BaSrGaAl intermetallic (Amm2, orthorhombic)
functional: DFT (r2SCAN)
V/N: 35.0 A^3/atom

calcium titanium oxide (Ca<sub>3</sub>Ti<sub>2</sub>O<sub>7</sub>) (Cmcm, orthorhombic)
functional: Meep, on r²SCAN with the gap of HSE06
wire-grid PER at 193 nm: 26.9 dB
transmission of the wire grid at 193 nm: 29 %

lanthanum zinc nitride (La<sub>6</sub>ZnN<sub>2</sub>) (I4/mmm, tetragonal)
functional: r²SCAN+rVV10
distance between the nearest lanthanum and nitrogen atoms: 2.39 Å
distance between the nearest lanthanum and zinc atoms: 3.18 Å

TiFe<sub>4</sub>Sn intermetallic (F-43m, cubic)
functional: DFT (r2SCAN)
principal EFG component V<sub>zz</sub> at the Ti site: 0.00 ×10²¹ V/m²
principal EFG component V<sub>zz</sub> at the Fe site: -9.98 ×10²¹ V/m²
EFG asymmetry parameter η at the Fe site: 0.00
principal EFG component V<sub>zz</sub> at the Sn site: 0.00 ×10²¹ V/m²